With r²SCAN+rVV10, we obtain for AgTaF6(001) with a CoSi(100) overlayer a d_min (film–substrate) of 2.17 angstrom and an interfacial dipole energy of -0.31 eV. With r²SCAN+rVV10, we obtain for SrH2(100) with a HfGe2(010) overlayer a d_min (film–substrate) of 1.98 angstrom and an interfacial dipole energy of 0.928 eV. Calculations on cubic PbTiO3(100) with a Pt2Si3(10-10) overlayer with r²SCAN+rVV10 yield a d_min (film–substrate) of 1.62 angstrom and an interfacial dipole energy of 1.45 eV. Calculations on Fd-3m C(111) on P63/mmc SrAgP(0001) with r²SCAN+rVV10 yield a d_min (film–substrate) of 1.85 angstrom. With r²SCAN+rVV10, we obtain for Ca3SnO(110) with a Lu(10-11) overlayer a d_min (film–substrate) of 3.03 angstrom and an interfacial dipole energy of 1.38 eV. Calculations on La4Ti3O12(0001) with a TbAs(100) overlayer with r²SCAN+rVV10 yield a d_min (film–substrate) of 2.40 angstrom and an interfacial dipole energy of 1.84 eV. With r²SCAN+rVV10, we obtain for Sr2PdO3(001) with a NdCd(110) overlayer a d_min (film–substrate) of 2.23 angstrom and an interfacial dipole energy of 1.28 eV. With r²SCAN+rVV10, we obtain for Pm-3m ZrIr3(100) on Fm-3m MgO(100) a d_min (film–substrate) of 2.35 angstrom and an interfacial dipole energy of 1.97 eV. Calculations on SiS2(110) with a Cu6Sn5(001) overlayer with r²SCAN+rVV10 yield a d_min (film–substrate) of 2.35 angstrom and an interfacial dipole energy of 0.66 eV. With r²SCAN+rVV10, we obtain for CaCd2P2(0001) with a TiN(100) overlayer a d_min (film–substrate) of 2.43 angstrom and an interfacial dipole energy of -0.497 eV. With r²SCAN+rVV10, we obtain for Ba2In2O5(100) with a LiRhO2(10-14) overlayer a d_min (film–substrate) of 1.92 angstrom. With r²SCAN+rVV10, we obtain for LiF(100) with a ZrH2(101) overlayer a d_min (film–substrate) of 2.15 angstrom and an interfacial dipole energy of 1.32 eV. Calculations on P63/mmc PtSn(10-10) on R-3c AlF3(11-20) with r²SCAN+rVV10 yield a d_min (film–substrate) of 2.78 angstrom and an interfacial dipole energy of 0.01 eV. Calculations on RhF3(01-12) with a Ti6O(10-10) overlayer with r²SCAN+rVV10 yield a d_min (film–substrate) of 1.89 angstrom and an interfacial dipole energy of -3.50 eV. Calculations on GaP(110) with an InTe(111) overlayer with r²SCAN+rVV10 yield a d_min (film–substrate) of 2.57 angstrom and an interfacial dipole energy of -0.52 eV. Calculations on Fm-3m BaO(100) on P-43m Cu3NbS4(100) with r²SCAN+rVV10 yield a d_min (film–substrate) of 1.83 angstrom. Calculations on SrGd2O4(001) with a RhTe(10-10) overlayer with r²SCAN+rVV10 yield a d_min (film–substrate) of 2.11 angstrom and an interfacial dipole energy of 1.09 eV. With r²SCAN+rVV10, we obtain for YPO4(110) with a SrTl(110) overlayer a d_min (film–substrate) of 2.51 angstrom and an interfacial dipole energy of -0.27 eV. With r²SCAN+rVV10, we obtain for WN(10-12) with a TiSi2(010) (Cmcm) overlayer a d_min (film–substrate) of 2.46 angstrom. Calculations on AlNbO4(001) with a Ti2AlC(0001) overlayer with r²SCAN+rVV10 yield a d_min (film–substrate) of 2.00 angstrom and an interfacial dipole energy of 1.13 eV. Calculations on CrBr3(0001) with a Mo2GaC(0001) overlayer with r²SCAN+rVV10 yield a d_min (film–substrate) of 2.64 angstrom and an interfacial dipole energy of -0.543 eV. Calculations on CoAsS(010) with a NiGe(001) overlayer with r²SCAN+rVV10 yield a d_min (film–substrate) of 2.18 angstrom and an interfacial dipole energy of -0.50 eV. With r²SCAN+rVV10, we obtain for GaAs(110) with a PdSi(101) overlayer a d_min (film–substrate) of 2.47 angstrom and an interfacial dipole energy of 0.05 eV. Calculations on Nb3Se4(10-10) with a Pd2Si(10-10) overlayer with r²SCAN+rVV10 yield a d_min (film–substrate) of 2.55 angstrom and a contact potential difference of 1.01 eV. Calculations on Na2S5(001) with a Nb3Au(100) overlayer with r²SCAN+rVV10 yield a d_min (film–substrate) of 2.32 angstrom and an interfacial dipole energy of -0.792 eV. With r²SCAN+rVV10, we obtain for AlInN2(010) [wurtzite (10-10)] with a HfMo2(100) overlayer a d_min (film–substrate) of 1.94 angstrom and an interfacial dipole energy of -0.32 eV. Calculations on Si3Ge(110) [diamond structure (100)] with a Mg3Sb2(0001) overlayer with r²SCAN+rVV10 yield a d_min (film–substrate) of 2.55 angstrom and an interfacial dipole energy of -1.17 eV. Calculations on AlN(11-20) with a Ni(110) overlayer, coincidence cell 3 with r²SCAN+rVV10 yield a d_min (film–substrate) of 1.96 angstrom and an interfacial dipole energy of 0.0398 eV. Calculations on MgO(100) with a TiW(100) [bcc (100)] overlayer with r²SCAN+rVV10 yield a d_min (film–substrate) of 2.10 angstrom and an interfacial dipole energy of 2.36 eV. Calculations on Zr3GeO8(001) with a Fe2B(001) overlayer with r²SCAN+rVV10 yield a d_min (film–substrate) of 1.90 angstrom and an interfacial dipole energy of -0.0306 eV. Calculations on P63/mmc MnBi(10-10) on Fddd Sc2Te3(001) with r²SCAN+rVV10 yield a d_min (film–substrate) of 2.93 angstrom and an interfacial dipole energy of -0.15 eV. Calculations on Imm2 Cu2SnTe3(010) on I-42d MgGeAs2(100) with r²SCAN+rVV10 yield a d_min (film–substrate) of 2.33 angstrom and an interfacial dipole energy of -0.17 eV.